First-principles data

Q: What does DFT (r2SCAN) give for AlCo4Sc (F-43m, #216)?
A: The imaginary dielectric function ε_2 (interband only) at 3 eV is 14 and the imaginary dielectric function ε_2 (interband only) at 5 eV is 9.8.